{"formula": "ScGaS3", "sg": "Pnma", "xc": "r²SCAN", "field gradient Vzz (Sc) [×10²¹ V/m²]": 1.37, "field gradient's asymmetry (Sc)": 0.20, "quadrupole coupling size (Sc) [MHz]": 7.30, "highest NQR line (Sc) [MHz]": 1.56, "field gradient Vzz (Ga) [×10²¹ V/m²]": 1.44, "field gradient's asymmetry (Ga)": 0.89}
{"formula": "BaAg2SiSe2S2", "sg": "C2", "xc": "r²SCAN+rVV10", "field gradient Vzz (Ag) [×10²¹ V/m²]": 10.9, "field gradient's asymmetry (Ag)": 0.02, "field gradient Vzz (Ba) [×10²¹ V/m²]": -2.76, "field gradient's asymmetry (Ba)": 0.23, "quadrupole coupling size (Ba) [MHz]": 15.7, "highest NQR line (Ba) [MHz]": 7.94}